r²SCAN + spin-orbit coupling predicts that Li2Sb in P-62c (remark: The undoped crystal's own electrons and holes change the coefficient by 10 μV/K or more up to 10²¹ per cm³ at 300 K, up to 10²¹ at 600 K and up to 10²¹ at 900 K, and the second set's often at heavier doping and lower temperature too. Those values, of which some even have their sign reversed, hang on the overlap, and on giving electrons and holes the same relaxation time. r2SCAN can close a real gap. HSE06 gives these bands no gap) has a S (undoped, τ ∝ 1/DOS, 300 K) of -30 uV/K, a S (undoped, τ ∝ 1/DOS, 600 K) of -43 uV/K and a S (undoped, τ ∝ 1/DOS, 900 K) of -50 uV/K.
r²SCAN + spin-orbit coupling predicts that HfMnCo2 in P4/mmm has a mL(Co) with spins along the c direction of 0.044 Bohr magnetons and a Co orbital moment for magnetization along the a axis of 0.048 Bohr magnetons.
r2SCAN predicts that K2Zn3O4 in C2/c (at T = 300 K) has a lattice contribution to the thermal conductivity of 2.7 W/m-K, an isotopically pure κph of 2.7 W/m-K, a κL at 100 nm grain size of 2.2 W/m-K, a phonon thermal diffusivity of 1.1 mm²/s, a heat capacity at constant volume (Cv) of 2.44 MJ/(m³ K) and a heat-capacity-weighted anharmonic phonon linewidth as a percentage of frequency of 2.7.
PET-OMat-S (machine-learned potential) gives Pb2FeAsO6 in Fm-3m (remark: not the ground state) a shear modulus (VRH average) of 74.92 GPa, a Young's modulus (Voigt–Reuss–Hill average) of 194.2 GPa, an elastic tensor component C11 of 229.3 GPa, an elastic tensor component C12 of 123.4 GPa, an elastic tensor component C44 of 94.52 GPa and a polycrystalline Poisson's ratio ν (Hill average) of 0.296.
r2SCAN predicts that Ti8CN7 in Fm-3m has an EFG Vzz (C) of 0.00 ×10²¹ V/m².
MACE-MPA-0 (machine-learned potential) gives Nb6As5P in P-62m a B0 of 164 GPa.
r2SCAN predicts that Ca4Au in Fdd2 has a CIELAB lightness of 88, a CIELAB red-green coordinate a* of 2, a CIE b* of 4 and a chroma (C*ab) of 4.
r²SCAN, averaged at 300 K, over all directions gives LiNb3O8 in P21/c an avg. mh* of 4.91 m_0.